DFT results

At the r²SCAN level, PdP₃O₉ (space group P-1) (300 K) shows an ω at 50% κph accumulation of 52 cm^-1 and an ω at 90% κph accumulation of 204 cm^-1. According to r²SCAN, ilmenite-type lithium metaarsenate (space group R-3) (300 K) has an ω at 50% κph accumulation of 101 cm^-1 and an ω at 90% κph accumulation of 200 cm^-1. At the r²SCAN level, D022 VPt₃ (space group I4/mmm) (300 K) shows an ω at 50% κph accumulation of 72 cm^-1 and an ω at 90% κph accumulation of 153 cm^-1. At the r²SCAN level, CaMg₅Se₆ (space group C2/m) (300 K) shows an ω at 50% κph accumulation of 61 cm^-1 and an ω at 90% κph accumulation of 132 cm^-1.